Crystal	Space group	Functional	Remark	Highest optical phonon frequency at Γ [cm⁻¹]
bismuthinite (Bi2S3)	-	vdW-DF2	without LO-TO splitting	270
SnCd2S2Se	P3m1	optPBE-vdW	without LO-TO splitting	231